tetragonal CeNI (P4/nmm) was studied in r²SCAN+rVV10, where its energy above the convex hull equals 0.0 meV atom⁻¹, its cohesive energy of the solid equals 5.33 eV atom⁻¹, its ρ_calc equals 6.36 g/cm^3 and its ΔHf (incl. SOC) equals -1.792 eV atom⁻¹.

amorphous SiO2/Ga2O3/In2O3-doped SnO2 (12.2 mol% SiO2, 7.8 mol% Ga2O3 and 3.3 mol% In2O3) was studied in r²SCAN with HSE06's shift (remark: a learned potential made the glass), where its refractive index at a wavelength of 633 nm equals 1.995.